Computed values

* orthorhombic AgSnZnZr (Pmmm): r²SCAN elastic stiffness C11 172 GPa, elastic stiffness C12 89.0 GPa, elastic stiffness C13 67.2 GPa, elastic stiffness C22 172 GPa, elastic stiffness C23 71.4 GPa, elastic stiffness C33 147 GPa
* cubic BSc3Sn (Pm-3m): r²SCAN resistivity temperature coefficient α at 300 K 0.42 % per K, volume resistivity at 77 K 6.2 μΩ cm, 8 nm wire resistivity at 300 K along the best of three axes 130 μΩ cm, current-weighted carrier mean free path ℓ (300 K) 11 nm, Drude momentum relaxation time at 300 K 37 fs, Wiedemann–Franz electronic thermal conductivity at 300 K 13 W/m-K
* Ir: BEEF-vdW bulk elastic modulus 325 GPa; vs experiment: bulk modulus 355 GPa (fcc)
* monoclinic As4S3Se2 (C2/c), -1.2% uniaxial strain parallel to [100]: MGGAC average electron effective mass 0.58 m_0
* tetragonal Ag2BInS4 (I-4), fluorine-on-sulfur substitution, growth conditions most conducive to defect formation: r²SCAN with HSE06 band edges ΔH_f (E_F = E_VBM + E_g/2) 1.60 eV
* BaRh2Zn2 (I4/mmm): r²SCAN interband ε_2 averaged over 800–2500 nm 25
* rhombohedral GaIn3N4 (R-3m), under an applied pressure of 5 GPa: r²SCAN calculated minimum vertical band gap 1.006 eV
* monoclinic B4Ir5Rh (C2/m), (0 0 1) surface, top layer Ir, then B and, on the other side, top layer Ir, then Ir and B: r²SCAN surface energy averaged over both terminations 2.76 J/m², mean surface stress (f_xx + f_yy)/2 (tension positive) 3.3 N/m
* Y3O4Cl (Cmcm): r²SCAN mean phonon frequency ⟨ω⟩ for Y atoms 198 1/cm, mean phonon frequency ⟨ω⟩ for O atoms 419 1/cm, mean phonon frequency ⟨ω⟩ for Cl atoms 112 1/cm
* monoclinic Pd3Pt2Rh2 (C2/m): r²SCAN Curie temperature 626 K, magnetic transition temperature from mean-field theory (MFT) 855 K, Θ_CW 719 K, spin wave (SW) bandwidth W_SW 1030 meV
* monoclinic Pb6S5 (C2/m), biaxially strained by +2% in the (001) plane: PBEsol cell volume per atom 27.1 Å³/atom
* TlNiPdF5 (Imma): r²SCAN+U formation energy -1.91 eV per atom
* LiRhS4 (P21/c): r²SCAN mean phonon frequency ⟨ω⟩ for Li atoms 347 1/cm, mean phonon frequency ⟨ω⟩ for Rh atoms 188 1/cm, mean phonon frequency ⟨ω⟩ for S atoms 284 1/cm
* monoclinic Pd3SrZn9 (C2/m): r²SCAN density of states at the Fermi energy 0.37 per eV per atom
* orthorhombic Br4CoK (Fddd): r²SCAN+U+rVV10 average Bader volume of K 21.1 Å3, average Bader volume of Co 12.6 Å3, average Bader volume of Br 41.4 Å3
* tetragonal NbSn2Ti5 (P-4m2): r²SCAN average Bader volume of Ti 13.9 Å3, average Bader volume of Nb 21.5 Å3, average Bader volume of Sn 27.5 Å3
* orthorhombic BMnOP (Pmc2_1): r²SCAN magnetic moment 0.00 μ_B/atom
* Y2BiIrO8 (Cmmm): HSE06 calculated direct gap E_g^dir 2.29 eV
* Ga5Al3 (C2/m): r²SCAN shortest Ga–Al distance 2.82 Å, shortest Ga–Ga bond length 2.86 Å
* hexagonal Laves phase Be2V: r²SCAN formation energy -0.25 eV per atom
* rhombohedral O2RbYb (R-3m): r²SCAN shifted to the HSE06 gap RI at 589 nm (polarization ⊥ c) 1.79, c-axis refractive index at 589 nm 1.72
* rhombohedral B2CaO6Sn (R-3): r²SCAN average Bader volume of Ca 11.9 Å3, average Bader volume of Sn 9.6 Å3, average Bader volume of B 1.5 Å3, average Bader volume of O 14.3 Å3
* orthorhombic AlAs2Cs2Li (Ibam): HSE06 calculated direct gap E_g^dir 2.26 eV, calculated E_g^SOC 2.13 eV
* C7H11N3O3 (P-1): r²SCAN+rVV10 average partial charge on carbon by Bader partitioning 0.60 e, average partial charge on hydrogen by Bader partitioning 0.34 e, average partial charge on oxygen by Bader partitioning -1.29 e, average partial charge on nitrogen by Bader partitioning -1.34 e